DFT results

1. monoclinic SSe2 (C2, #5): r²SCAN and r²SCAN+rVV10 static dielectric constant 8.9
2. CaMo6S8 (R-3): DFT (r2SCAN) calculated density 5.17 g/cm3, formation energy ΔEcp relative to the most competing phases -17 meV per atom, E_coh 5.00 eV per atom, DOS(EF) 0.68 per eV per atom